Simulation summary

compound & space group & functional & electrons per atom (filled shells, Zr 4d) & band centre from the Fermi level (filled shells, Zr 4d) [eV] & electrons per atom (filled shells, Pd 4d) & band centre from the Fermi level (filled shells, Pd 4d) [eV] & electrons per atom (filled shells, Cu 3d) & band centre from the Fermi level (filled shells, Cu 3d) [eV] \\
\hline
Zr$_2$PdCu & P4/mmm & r²SCAN & 3.1 & -2.16 & 9.2 & -3.97 & 9.7 & -3.24 \\